Computed values

With r2SCAN with HSE06 band edges, we obtain for interstitial H in BaSr$_{2}$GaO$_{4}$F (I4/mcm) a (-/+) CTL above the VBM of 4.13 eV and a (-/+) CTL below the CBM of 1.60 eV.